Calculated properties

| Formula | Symmetry | Case | Theory | Remark | Result |
|---|---|---|---|---|---|
| orthorhombic Sc$_{3}$Bi$_{2}$As | No. 70 | - | r²SCAN+rVV10 | - | resistivity × MFP, worst axis 48.3 ×10⁻¹⁶ Ω m² |
| Cs2Cu3SnF12 | R-3m | - | r²SCAN+U | - | energy above hull (E$_{hull}$) 0.0 meV atom⁻¹; mass density 4.48 g/cm^3; formation enthalpy with spin-orbit coupling -2.453 eV per atom |
| monoclinic Fe₂TeSeS₂ | #6 | at a pressure of 4 GPa | DFT-HSE06 | doubtful | computed E$_{g}$ (direct) 0.595 eV |
| Cs2NiPu3O12 | R-3m | - | DFT-r2SCAN | - | magnetic moment on the nickel atom 1.52 μB |
| Mn14FeCo | P4/mmm | - | DFT-r2SCAN | - | Fermi-level density of states 0.62 per eV per atom |
| monoclinic Zr(PO$_{4}$)F | No. 15 | native fluorine interstitial | r²SCAN with HSE06 band edges | - | number of unpaired spins in charge state +1 0.00; number of unpaired spins in charge state 0 1; number of unpaired spins in charge state -1 0.00 |
| C6H6S6 | P21/c | - | r²SCAN+rVV10 | - | elastic modulus c$_{44}$ 8.3 GPa; elastic modulus c$_{55}$ 2.6 GPa; elastic modulus c$_{66}$ 11.2 GPa; elastic modulus c$_{15}$ 1.0 GPa; elastic modulus c$_{25}$ -0.8 GPa; elastic modulus c$_{35}$ 1.5 GPa |
| rhombohedral carbon dioxide | No. 167 | - | r²SCAN+D3(BJ) | - | lowest zone-centre optic mode frequency (negative when imaginary) 23.10 cm^-1 |
| trigonal dichromium carbide | No. 164 | - | DFT-r2SCAN | - | unscreened plasma energy of the conduction electrons 3.90 eV; lowest volume plasmon energy E$_{p}$ 12.33 eV; solar absorptance of an opaque sample 41 %; VLT (10 nm film) 14 %; ⟨ε$_{2}$^inter⟩ (800–2500 nm) 33 |
| tetragonal V$_{2}$WFe | No. 123 | - | DFT-r2SCAN | - | real part of the dielectric function at 633 nm 1.2; ε″(633 nm) 33 |
| cubic Cs$_{2}$NaUBr$_{6}$ | No. 225 | - | r²SCAN+U | - | average atomic basin volume of cesium from Bader analysis 43.6 Å³; average atomic basin volume of sodium from Bader analysis 9.2 Å³; average atomic basin volume of uranium from Bader analysis 22.2 Å³; average atomic basin volume of bromine from Bader analysis 44.0 Å³ |
| monoclinic C$_{16}$H$_{16}$NOP | No. 4 | - | r²SCAN+rVV10 | - | zz component of the P electric-field-gradient tensor in its principal axis system -8.22 ×10²¹ V/m²; asymmetry parameter η of the P EFG tensor 0.79; zz component of the O electric-field-gradient tensor in its principal axis system 17.2 ×10²¹ V/m²; asymmetry parameter η of the O EFG tensor 0.73; modulus of the oxygen nuclear quadrupole coupling e²Qq/h 10.6 MHz; O NQR frequency ν$_{NQR}$ (highest line) 2.94 MHz |
| tetragonal Ta$_{4}$Co$_{5}$As$_{5}$ | No. 82 | hydrogen interstitial, in the growth that favours it most | r²SCAN with HSE06 band edges | - | midgap formation energy 1.04 eV |
| SrLaAgSe3 | Pnma | - | r²SCAN+rVV10 | - | energy above hull (E$_{hull}$) 16 meV atom⁻¹; cohesive energy 4.71 eV per atom; mass density 5.79 g/cm^3 |
| sinoite (disilicon dinitride oxide) | - | hydrogen–oxygen defect pair (H$_\text{i}$–O$_\text{N}$) | DFT-r2SCAN | O_N–H_i(+2) is lower with its parts further apart | E(0/2+) - E$_{VBM}$ 1.20 eV |
| Ba5MgTe5S | Cm | - | DFT-HSE06 | - | computed band gap 2.31 eV |
| Ti2MnFe | Fm-3m | - | DFT-r2SCAN | - | Ti–Fe nearest-neighbor distance 2.63 angstrom; Ti–Mn nearest-neighbor distance 2.63 angstrom |
| trigonal Cd$_{2}$Pb$_{2}$SeTe$_{3}$ | No. 156 | - | WC | - | computed band gap 1.11 eV |
| Ag2CdSiSe2S2 | Fmm2 | - | HSE06+SOC | - | ratio of electrical conductivity to relaxation time at 900 K without doping 0.00045 ×10¹⁸ per Ω m s |
| trigonal PtSbSe | No. 156 | - | MS-PBEl | - | V/N 21.8 Å^3/atom |
| beta-strontium carbodiimide | - | (11-20) face, 5.9 Å film | N12-SX | - | surface EA 1.28 eV |
| Cs3PdCl6 | P21/c | - | r²SCAN+rVV10 | - | average atomic basin volume of cesium from Bader analysis 38.4 Å³; average atomic basin volume of palladium from Bader analysis 14.0 Å³; average atomic basin volume of chlorine from Bader analysis 33.1 Å³ |
| orthorhombic SrZn$_{2}$O$_{3}$ | No. 71 | at 300 K | DFT-r2SCAN | - | frequency at which the normalised accumulated lattice thermal conductivity for 100 nm crystallites reaches 50% 93 cm^-1; frequency at which the normalised accumulated lattice thermal conductivity for 100 nm crystallites reaches 90% 295 cm^-1 |
| monoclinic AgInTeSe | No. 9 | silver vacancy, in the growth that favours it most | r²SCAN+rVV10 with HSE06 band edges | - | defect formation energy of the 0 charge state for E$_{F}$ at the valence band edge 0.74 eV; defect formation energy of the -1 charge state for E$_{F}$ at the valence band edge 0.78 eV |
| MgZnAl4 | Pmmm | - | DFT-r2SCAN | - | zz component of the Mg electric-field-gradient tensor in its principal axis system -0.31 ×10²¹ V/m²; asymmetry parameter η of the Mg EFG tensor 0.96; modulus of the magnesium nuclear quadrupole coupling e²Qq/h 1.51 MHz; Mg NQR frequency ν$_{NQR}$ (highest line) 0.403 MHz; zz component of the Zn electric-field-gradient tensor in its principal axis system 1.81 ×10²¹ V/m²; asymmetry parameter η of the Zn EFG tensor 0.83 |
| orthorhombic SrPb$_{4}$Se$_{2}$S$_{3}$ | No. 71 | - | GW (G0W0 from HSE06) | - | computed E$_{g}$ (direct) 1.566 eV |
| orthorhombic Zr$_{6}$C$_{4}$Sb | No. 63 | - | DFT-r2SCAN | - | DOS at E$_{F}$ with SOC 0.19 per eV per atom |
| tetragonal Ba$_{4}$UTi$_{3}$O$_{12}$ | No. 139 | - | r²SCAN+U | - | m* of holes parallel to the (001) plane 1.0 mₑ |
| LiCu3Ti2O6 | C2/m | - | r²SCAN+U, of the electrons alone, at long wavelengths | - | refractive index anisotropy (Δn) 0.100; optical index n 2.503 |
| CrMnFe | P3m1 | - | DFT-r2SCAN | - | Cr 3d partial density of states at the Fermi level per eV per Cr atom 0.80; Mn 3d partial density of states at the Fermi level per eV per Mn atom 0.39; Fe 3d partial density of states at the Fermi level per eV per Fe atom 0.52 |
| cubic YMgAuZn | No. 216 | - | DFT-r2SCAN | - | real part of the dielectric function at 633 nm -4.9; ε″(633 nm) 9.8 |
| I4/m Hf5Te4(100) on Pmc21 AlInN2(100) [wurtzite (11-20)] | - | - | r²SCAN+rVV10 with HSE06 band edges | this method failed a lab check: a barrier's change between two metals on one substrate | Schottky barrier to the conduction band 0.868 eV; Schottky barrier to the valence band 1.65 eV |